First-principles data

With r2SCAN, we obtain for LaMgAl [P6$_{3}$/mmc] an unscreened free-carrier plasma energy ħω_p of 2.49 eV, a smallest principal Drude plasma energy ħω_p of 2.37 eV, a ħω of the lowest plasmon of 3.60 eV, an energy width of the transparent range above the plasmon of 0.00 eV, a percentage of solar radiation absorbed by an opaque slab of 42 % and a daylight transmission at 10 nm thickness of 15 %.
With r2SCAN, we obtain for Mg6Au5In [Immm] an unscreened free-carrier plasma energy ħω_p of 7.68 eV, a smallest principal Drude plasma energy ħω_p of 7.25 eV, a ħω of the lowest plasmon of 8.30 eV, a plasmonic figure of merit −ε′/ε″ at 633 nm of 2.5, a percentage of solar radiation absorbed by an opaque slab of 13 % and a daylight transmission at 10 nm thickness of 23 %.
With r2SCAN, we obtain for WC-type MoN [P-6m2] an unscreened free-carrier plasma energy ħω_p of 7.80 eV, a smallest principal Drude plasma energy ħω_p of 7.36 eV, a ħω of the lowest plasmon of 13.40 eV, a plasmonic figure of merit −ε′/ε″ at 633 nm of 1.2, a percentage of solar radiation absorbed by an opaque slab of 33 % and a daylight transmission at 10 nm thickness of 54 %.
Calculations on VNiRh$_{6}$ [I4/mmm] with r2SCAN yield an unscreened free-carrier plasma energy ħω_p of 5.53 eV, a smallest principal Drude plasma energy ħω_p of 3.77 eV, a ħω of the lowest plasmon of 9.25 eV, a plasmonic figure of merit −ε′/ε″ at 633 nm of 0.68, a percentage of solar radiation absorbed by an opaque slab of 22 % and a daylight transmission at 10 nm thickness of 8 %.
Calculations on Sr$_{2}$Cu$_{3}$P$_{4}$ [Ibam] with r2SCAN yield an unscreened free-carrier plasma energy ħω_p of 3.28 eV, a smallest principal Drude plasma energy ħω_p of 2.78 eV, a ħω of the lowest plasmon of 0.92 eV, an energy width of the transparent range above the plasmon of 0.00 eV, a percentage of solar radiation absorbed by an opaque slab of 63 % and a daylight transmission at 10 nm thickness of 37 %.
Calculations on Ti$_{3}$O [Cmmm] with r2SCAN yield an unscreened free-carrier plasma energy ħω_p of 3.67 eV, a smallest principal Drude plasma energy ħω_p of 3.02 eV, a ħω of the lowest plasmon of 8.38 eV, a percentage of solar radiation absorbed by an opaque slab of 42 %, a daylight transmission at 10 nm thickness of 18 % and a spectral width of the indefinite-permittivity range of 0.00 eV.
With r2SCAN, we obtain for Ti$_{3}$C$_{2}$ MXene [P6$_{3}$/mmc] an unscreened free-carrier plasma energy ħω_p of 2.81 eV, a smallest principal Drude plasma energy ħω_p of 2.05 eV, a ħω of the lowest plasmon of 12.53 eV, a percentage of solar radiation absorbed by an opaque slab of 49 %, a daylight transmission at 10 nm thickness of 29 % and a spectral width of the indefinite-permittivity range of 0.00 eV.
With r2SCAN, we obtain for Ta$_{4}$Nb$_{4}$Tc [I4/mmm] an unscreened free-carrier plasma energy ħω_p of 6.07 eV, a smallest principal Drude plasma energy ħω_p of 5.19 eV, a ħω of the lowest plasmon of 14.12 eV, a percentage of solar radiation absorbed by an opaque slab of 34 %, a daylight transmission at 10 nm thickness of 21 % and a spectral width of the indefinite-permittivity range of 0.00 eV.
With r2SCAN, we obtain for UIr2Si2 [I4/mmm] an unscreened free-carrier plasma energy ħω_p of 2.49 eV, a smallest principal Drude plasma energy ħω_p of 1.50 eV, a ħω of the lowest plasmon of 18.70 eV, a percentage of solar radiation absorbed by an opaque slab of 47 %, a daylight transmission at 10 nm thickness of 23 % and a spectral width of the indefinite-permittivity range of 0.00 eV.
With r2SCAN, we obtain for Ca$_{10}$Sn$_{6}$F [I$\bar{4}$2m] an unscreened free-carrier plasma energy ħω_p of 1.12 eV, a smallest principal Drude plasma energy ħω_p of 0.99 eV, a ħω of the lowest plasmon of 11.43 eV, a percentage of solar radiation absorbed by an opaque slab of 56 %, a daylight transmission at 10 nm thickness of 19 % and a spectral width of the indefinite-permittivity range of 0.00 eV.
With r2SCAN, we obtain for YMg4Ir [Pmma] an unscreened free-carrier plasma energy ħω_p of 3.61 eV, a smallest principal Drude plasma energy ħω_p of 2.42 eV, a ħω of the lowest plasmon of 12.04 eV, a plasmonic figure of merit −ε′/ε″ at 633 nm of 0.72, a percentage of solar radiation absorbed by an opaque slab of 36 % and a daylight transmission at 10 nm thickness of 34 %.
Calculations on HfPd$_{6}$Te [P4/mmm] with r2SCAN yield an unscreened free-carrier plasma energy ħω_p of 3.70 eV, a smallest principal Drude plasma energy ħω_p of 3.16 eV, a ħω of the lowest plasmon of 12.05 eV, a percentage of solar radiation absorbed by an opaque slab of 46 %, a daylight transmission at 10 nm thickness of 20 % and a spectral width of the indefinite-permittivity range of 0.00 eV.